Cs16Ag7Nd8SnBr48 (Fm-3m) by PBEsol => volume of the unit cell (320 atoms) 11620 Å³
SnSr₂O₄ (P4₂/ncm) by r²SCAN => volume of the unit cell (Z = 4) 418.9 Å³